[r2SCAN] Ba2InOsO6 in Fm-3m, at 300 K: 50% thermal conductivity accumulation frequency = 82 1/cm, 90% thermal conductivity accumulation frequency = 187 1/cm
[r2SCAN+rVV10] YZn3P3 in P63/mmc: heat of formation = -0.74 eV atom⁻¹
[r2SCAN] BaPdRhSn₂ in I4̄m2: R at λ = 450 nm = 41 %, R at λ = 550 nm = 42 %, R at λ = 633 nm = 40 %, R at λ = 650 nm = 43 %
[LDA] AlCo₂Cu₅ in Pmm2: total magnetic moment per atom = 0.22 μ_B/atom
[r2SCAN+rVV10] YPt₂ (110)/α-W (110) interface, coincidence cell 2: ideal work of separation (W_sep) = 4.11 J/m^2, shortest distance across the interface = 2.47 angstrom, ΔΦ (YPt₂ relative to W) = -0.394 eV
[r2SCAN] Mg3Au4Al7 in C2/m (remark: metallic, and in good metals electrons carry most of the heat): bulk/shear modulus ratio = 2.74, longitudinal elastic wave velocity (vl) = 4.51 km/s, sound velocity vT (shear mode) = 2.23 km/s, Debye sound velocity vD = 2.51 km/s, Debye characteristic temperature = 286 K, minimal lattice thermal conductivity (k_min) = 0.73 W/m·K
[r2SCAN] DyNiSb in F-43m (remark: 4f levels left out): ΔE_hull = 0.0 meV/atom, theoretical density = 9.07 g cm⁻³, SOC-corrected formation energy = -1.014 eV atom⁻¹
[r2SCAN] Hf₂RhTi in P4/mmm: magnitude of CQ(Ti) = 25.9 MHz, position of the highest-frequency peak in the titanium NQR spectrum = 5.56 MHz, Vzz at the Rh nucleus = -9.87 ×10²¹ V/m², asymmetry parameter of the electric field gradient at Rh = 0.00
[r2SCAN+rVV10 with HSE06 band edges] Ga₂AsP (100) [zincblende (110)]/InGaP₂ (112) [zincblende (110)] heterointerface, coincidence cell 3 (remark: not checked against measurements): valence band offset (Ga₂AsP relative to InGaP₂) = 0.20 eV, conduction band offset (Ga₂AsP relative to InGaP₂) = 0.18 eV
[derived from AMSET without the carriers' screening of phonons (r2SCAN's bands fitted to HSE06's, with spin-orbit coupling), and from the phonons' Boltzmann equation (r2SCAN+rVV10)] Ag₂GeTe₃ in Cmc2₁, temperature: 300: p-type zT_max at 600 K with κ_lat extrapolated from 300 K = 1.79
[r2SCAN] Au₇Cu₅Sn in Imm2: DOS at EF = 0.28 per eV per atom
[r2SCAN+D3(BJ)] HgPSb in Cm (remark: without LO-TO splitting): highest phonon wavenumber at q = 0 (without LO–TO splitting) = 355 1/cm
[r2SCAN] HfInRu₂ in Fm3̄m: electron-phonon resistivity at 300 K = 29.5 μΩ-cm
[r2SCAN+DMFT at 600 K with a fixed double counting, paramagnetic] NiPd₅Te in P4/mmm, double counting: fixed, bands: r2scan, kelvin: 600: PM-state E_gap (DMFT) = 0.0 eV, max. long-lived local moment mz (DMFT, PM phase) = 0.81 Bohr magnetons, maximum DMFT instantaneous local moment √⟨m_z²⟩ = 1.04 Bohr magnetons
[r2SCAN+rVV10] Pm-3m NbIr3(111) on R-3c AlF3(0001): shortest distance across the interface = 2.08 angstrom, interface dipole potential = -2.17 eV
[r2SCAN] AuHfPt₂ in P4/mmm: unscreened intraband plasma energy = 5.00 eV, lowest unscreened intraband plasma energy over electric-field directions = 3.72 eV, interband transition threshold = 0.45 eV, solar absorptance of an opaque sample = 50 %, luminous transmittance of a 10 nm thick film = 19 %, hyperbolic bandwidth = 0.00 eV
[PBEsol] F₆FeTa in Fm3̄m, [001] axis strained uniaxially by -1% (remark: without LO-TO splitting): highest phonon wavenumber at q = 0 (without LO–TO splitting) = 587 1/cm
[LDA (VWN)] BeCdTe₄Zn₂ in P4̄2m: direction-averaged hole mass mh (harmonic mean) = 0.203 mₑ
[r2SCAN with HSE06's shift] amorphous Ta54Zr25Al21 oxide (remark: a learned potential made the glass): calculated Tauc bandgap Eg = 4.835 eV, refractive index at 633 nm = 2.045
[r2SCAN] BiCa₄OP in I4mm: avg. Bader charge (Ca) = 1.43 e, avg. Bader charge (Bi) = -2.07 e, avg. Bader charge (P) = -2.13 e, avg. Bader charge (O) = -1.53 e
[r2SCAN+rVV10 shifted to the HSE06 gap] As₂K₃S₈Sm in C2/c: refractive index in the long-wavelength limit = 2.11, electronic part of the relative permittivity (εel) = 4.47, refractive index at 589 nm = 2.21, birefringence Δn at long wavelengths = 0.099, 589 nm birefringence = 0.131, Abbe value = 15
[r2SCAN] Pd₂PtTi in Cmcm: R at λ = 450 nm = 62 %, R at λ = 550 nm = 63 %, R at λ = 633 nm = 63 %, R at λ = 650 nm = 63 %
[r2SCAN with spin–orbit coupling] Co₃Fe₂Pt₄ in C2/m: magneto-crystalline anisotropy energy density K_MCA = 5.78 MJ/m³, magnetic anisotropy ΔE = 0.87 meV per magnetic atom, magnetocrystalline anisotropy field μ₀H_A = 11 T, magnetic hardness parameter √(K/(μ₀M_s²)) = 2.03, upper limit of the energy product = 351 kJ/m³, magnetic polarization J (spin only) = 1.33 T
[r2SCAN+rVV10] AlNiTe in R3m: unscreened intraband plasma energy = 2.25 eV, lowest unscreened intraband plasma energy over electric-field directions = 1.87 eV, energy of the lowest-lying plasmon = 17.47 eV, solar absorptance of an opaque sample = 59 %, luminous transmittance of a 10 nm thick film = 36 %, hyperbolic bandwidth = 0.00 eV